C30H22F10N2O4 (space group P-1) was studied in r2SCAN+rVV10, where its effective electron mass along b* equals 6.0 m₀.